DFT results

Compound  Space group  Theory  Minimum wavelength for anomalous GVD in a waveguide [nm]
SnSi3O8  P3_221, trigonal  MPB, on r²SCAN with the gap of HSE06  762
Ruddlesden–Popper Sr4Ti3O10  -  MPB, on r²SCAN with the gap of HSE06  686
SnGeO3  R-3  MPB, on r²SCAN with the gap of HSE06  814